DFT results

compound  symmetry  theory  remark  result  measured
MgHfSiO<sub>5</sub>  Cc, #9  r2SCAN  -  density 5.298 g/cm^3; mean NN distance 1.762 Å; lattice constant a 7.018 Å; unit cell dimension b 8.280 Å; c 7.362 Å; β angle of the conventional unit cell 114.3 degrees  -
Ti<sub>2</sub>TcO<sub>6</sub>  P2/m, #10  r2SCAN  -  density 5.03 g/cm^3; formation energy with respect to competing phases 13 meV per atom; cohesive energy per atom 6.39 eV/atom; DOS(E<sub>F</sub>) 0.00 per eV per atom  -
yttrium disulfide  P4/nmm, #129  vdW-DF3-opt2  -  density 4.37 g/cm^3; formation energy with respect to competing phases 39 meV per atom; DOS(E<sub>F</sub>) 0.16 per eV per atom  YS2 (phase not stated): density = 4.35 g/cm³ (x-ray)
a-Si<sub>0.81</sub>Y<sub>0.19</sub>O<sub>1.075</sub>N<sub>0.554</sub>  -  a learned potential  -  density 3.148 g/cm^3; number density n 77.153 atoms/nm³; ⟨CN_cation⟩ 4.452  -
amorphous Sb8Ge5S50Te37  -  r2SCAN+rVV10  a learned potential made the glass  density 4.20 g/cm^3  -
Lu2NbBiO8  C2  r2SCAN  -  density 8.787 g/cm^3; mean NN distance 2.006 Å; lattice constant a 7.203 Å; unit cell dimension b 10.91 Å; c 5.151 Å; β angle of the conventional unit cell 133.3 degrees  -
SrCe<sub>3</sub>Hg<sub>4</sub>  Im-3m, #229  PBEsol  -  density 10.02 g/cm^3; mean NN distance 3.280 Å; lattice constant a 7.574 Å; average distance between Ce and its 8 nearest neighbours 3.280 Å; average distance between Sr and its 8 nearest neighbours 3.280 Å  -
Y<sub>3</sub>Ni<sub>2</sub>Si<sub>4</sub>  C2/m, #12  r2SCAN  -  density 5.17 g/cm^3  -
Cs<sub>2</sub>NiO<sub>2</sub>  I4/mmm, #139  r2SCAN+U  -  density 4.50 g/cm^3; formation energy with respect to competing phases -33 meV per atom  -
ScTi4P5  P63/mmc  r2SCAN+rVV10  -  density 4.08 g/cm^3; formation energy with respect to competing phases 37 meV per atom; cohesive energy per atom 5.53 eV/atom; DOS(E<sub>F</sub>) 0.30 per eV per atom  -
Ba<sub>3</sub>Cu<sub>2</sub>O<sub>5</sub>  Cmcm, #63  r2SCAN  -  density 6.13 g/cm^3; formation energy with respect to competing phases 3 meV per atom; cohesive energy per atom 4.87 eV/atom  -
Gd2UO6  Immm  r2SCAN  -  density 9.29 g/cm^3; formation energy with respect to competing phases -52 meV per atom; cohesive energy per atom 7.07 eV/atom  -